Simulation summary

tetragonal BaVMnP₂ [I-4m2] by GGA-PBEsol (remark: doubtful; another spin order may be lower) -> net moment m per formula unit 1.27 Bohr magnetons